Calculated properties

Within r2SCAN, orthorhombic Ba2Sr3Mg3 [Immm] is found to have a 11 component of the elastic stiffness tensor in Voigt notation of 23.8 GPa, a 12 component of the elastic stiffness tensor in Voigt notation of 8.6 GPa, a 13 component of the elastic stiffness tensor in Voigt notation of 12.6 GPa, a 22 component of the elastic stiffness tensor in Voigt notation of 30.4 GPa, a 23 component of the elastic stiffness tensor in Voigt notation of 2.7 GPa and a 33 component of the elastic stiffness tensor in Voigt notation of 28.8 GPa.
Within r2SCAN, tetragonal Ca2ScPt7As3 [I-4m2] is found to have a Ca 3d partial density of states at the Fermi level per eV per Ca atom of 0.13, a Sc 3d partial density of states at the Fermi level per eV per Sc atom of 0.080, a Pt 5d partial density of states at the Fermi level per eV per Pt atom of 0.31, an As 4s partial density of states at the Fermi level per eV per As atom of 0.025 and an As 4p partial density of states at the Fermi level per eV per As atom of 0.31.
AlGe [Cm] was studied in r2SCAN, where its reflectance at a wavelength of 450 nm equals 55 %, its reflectance at a wavelength of 550 nm equals 48 %, its reflectance at a wavelength of 633 nm equals 49 % and its reflectance at a wavelength of 650 nm equals 50 %.
The complex formed by carbon incorporated on the nitrogen sublattice and a vacant gallium site in wurtzite GaN was studied in HSE06 (remark: C_N–v_Ga(+2) can rearrange into a lower defect; C_N–v_Ga(0) can rearrange into a lower defect; C_N–v_Ga can rearrange into a lower defect), where its (+2/0) thermodynamic transition level above the valence band edge equals 1.65 eV and its (+2/0) thermodynamic transition level below the conduction band edge equals 1.55 eV.
Within r2SCAN, monoclinic YGaO3 [C2/c] is found to have a static relative permittivity of 12.4.
Within HSE06, the trigonal ordered In0.25Al0.75P0.5Sb0.5 (11-20) surface [P3m1] (8.3 Å thick film) is found to have an E_vac − E_VBM of 5.49 eV.
C10H14N2O6S2 [P21/c] was studied in r²SCAN+rVV10 shifted to the HSE06 gap, where its refractive index at 589 nm at 6° to the c axis equals 1.66, its refractive index nearly perpendicular to (100) at a wavelength of 589 nm equals 1.91 and its refractive index at 589 nm for light polarized along b equals 1.96.
Within r2SCAN, YCoAl [Pnma] is found to have a K0 of 84 GPa.
orthorhombic LaIr [Pnma] was studied in r2SCAN, where its Im ε_inter at ħω = 0.5 eV equals 26, its Im ε_inter at ħω = 0.75 eV equals 38, its Im ε_inter at ħω = 1 eV equals 42, its Im ε_inter at ħω = 1.25 eV equals 37, its Im ε_inter at ħω = 1.5 eV equals 39 and its Im ε_inter at ħω = 2 eV equals 33.
CsKLiBi [R3m] was studied in r2SCAN (remark: doubtful: two programs disagree under PBEsol), where its cell volume per atom equals 43.7 Å3/atom.
rhombohedral NH4Zr2(PO4)3 [R3c] was studied in r2SCAN, where its in-plane (ab) hole effective mass equals 2.4 m₀ and its mh* along c equals 6.3 m₀.
orthorhombic ordered Rb0.5Na0.5AgBr2 [I222] was studied in r²SCAN+SOC, where its valence-band spin splitting equals 0.00 meV and its conduction-band spin splitting equals 0.00 meV.
tetragonal CaRh2As2 [P4/nmm] was studied in r2SCAN, where its unscreened free-electron (Drude) plasma energy equals 3.72 eV, its minimum unscreened plasma energy over polarizations equals 1.88 eV, its lowest bulk plasmon energy equals 12.02 eV, its plasmonic figure of merit −ε′/ε″ at 633 nm equals 0.51, its fraction of incident sunlight absorbed by an opaque specimen equals 42 % and its luminous transmittance of a 10 nm thick film equals 38 %.
rhombohedral Sc(H2PO4)3 [R3c] was studied in r2SCAN, where its isochoric specific heat capacity (298 K) equals 0.887 J/(g K).
Within r2SCAN, tetragonal HfCo2Ir [P4/mmm] is found to have a plasma energy of 3.32 eV, a √⟨v_F²⟩ of 2.99 ×10⁵ m/s, a ρ0 × λ of 14.9 ×10⁻¹⁶ Ω m², an ωp,min of 1.71 eV, a Drude plasma energy (maximum over directions) of 3.88 eV and a ρ0λ along the best axis of 11.2 ×10⁻¹⁶ Ω m².
Within LDA, tetragonal AgCu8 [I4/mmm] is found to have an electronic DOS in a window of about ±0.2 eV centered on the Fermi energy of 0.290 states/eV per atom.